| Compound | Space group | Case | Functional | Remark | Result |
|---|---|---|---|---|---|
| C₈HF₇N₂ | P3₂ | - | r2SCAN+rVV10 | - | field gradient Vzz (H) 2.58 ×10²¹ V/m²; field gradient's asymmetry (H) 0.22; quadrupole coupling size (H) 0.179 MHz; highest NQR line (H) 0.144 MHz |
| LaSiBO5 | P31 | - | r²SCAN | - | bulk modulus 149 GPa |
| MgHgTe₂ | R3m | - | r2SCAN+rVV10 and r2SCAN | - | largest longitudinal e 0.20 C/m²; largest longitudinal d 5.5 pC/N; largest shear d 8.6 pC/N; size of hydrostatic d 0.5 pC/N; largest longitudinal g 53.3 mV m/N; largest thickness coupling k2 0.7 % |
| CaAuF₄ | I4/mcm | - | HSE | - | theoretical least direct gap 3.11 eV; theoretical band gap with spin-orbit coupling 2.98 eV |
| monolayer Sb2Te3 on 1T-TaS2 | - | - | r2SCAN+rVV10 | - | unrelaxed work of separation 0.296 J/m²; spacing 3.306 Å; work function of the contact 5.204 eV; change of vacuum level on adding the sheet -0.323 eV |
| rocksalt KBr | - | CB electrons | r2SCAN+SOC | - | Seebeck coefficient at 900 K (doping 1e+18 per cm³) -514 μV/K; Seebeck coefficient at 900 K (doping 1e+19 per cm³) -318 μV/K; Seebeck coefficient at 900 K (doping 1e+20 per cm³) -140 μV/K |
| Na3GaCr2S6 | C2/m | - | r²SCAN | - | mean Bader basin volume (Na) 8.9 Å³; mean Bader basin volume (Ga) 10.4 Å³; mean Bader basin volume (Cr) 9.8 Å³; mean Bader basin volume (S) 26.6 Å³ |
| Ca3Cu8Sn4 | P63mc | Ca 2p core level, reference: calcium, in space group 225 | r²SCAN | - | binding energy from the Fermi level 345.44 eV; binding energy shift -0.76 eV; initial state part of the shift -1.09 eV; screening part of the shift 0.33 eV |
| SbH₃SO₄F₆ | P-1 | - | r2SCAN+rVV10 | - | mean electron effective mass 1.10 electron masses |
| SrBi₂Ta₂O₉ | Aea2 | positive charge carriers (holes) | r2SCAN+SOC | - | Seebeck coefficient at 600 K (doping 1e+18 per cm³) 804 μV/K; Seebeck coefficient at 600 K (doping 1e+19 per cm³) 606 μV/K; Seebeck coefficient at 600 K (doping 1e+20 per cm³) 407 μV/K; Seebeck coefficient at 600 K (doping 1e+21 per cm³) 208 μV/K |
| CdScAsSe | R3m | - | GGA-PBEsol | - | formation energy -0.72 eV per atom |
| amorphous Si79Mg21 oxide | - | - | r2SCAN with HSE06's shift | a learned potential made the glass | theoretical Tauc gap 6.587 eV; refractive index at 633 nm 1.505 |